First-principles data

r2SCAN+rVV10 predicts that C5H6AgClN2O4 (space group P-1) has an effective mass of electrons of 3.80 mₑ.

r²SCAN predicts that Cd1 Ge1 Li2 S3 Se1 (space group Cm) has a lowest zone-center optical phonon frequency (negative if imaginary) of 69.09 cm^-1.

HSE predicts that Na4ZnAs2 (space group R-3m) has a calculated smallest valence-to-conduction band gap at the same k-point of 1.359 eV.

HSE predicts that Ca12 Co7 Fe1 O24 (space group P2) has a calculated energy band gap of 2.59 eV.

r²SCAN gives Bi1 Ga2 P1 (space group I-42d) a lowest zone-center optical phonon frequency (negative if imaginary) of 54.27 cm^-1, an average κL at room temperature of 12.38 W/(m K), a lattice contribution to the thermal conductivity normal to the c axis at room temperature of 13.05 W/(m K), a c-axis component of the lattice thermal conductivity tensor at room temperature of 11.02 W/(m K) and an isotropic average of the lattice thermal conductivity tensor at room temperature in the absence of isotopic disorder of 12.54 W/(m K).

r²SCAN predicts that the (010) surface of Rb3NpO4(OH)2·H2O (space group P21/c) (ending in OH over RbH) has a surface energy σ of 0.22 J/m^2.

r2SCAN+rVV10 with HSE06 band edges gives the cubic NaCl(110)/tetragonal CuGaS2(101) heterojunction a ΔEv (NaCl relative to CuGaS2) of -3.87 eV and a ΔEc (NaCl relative to CuGaS2) of 0.631 eV.

HISS predicts that AgCuF6 (space group R-3) (-1.2% biaxial strain in the (11-20) plane) has a lowest zone-center optical phonon frequency (negative if imaginary) of 131.3 cm^-1.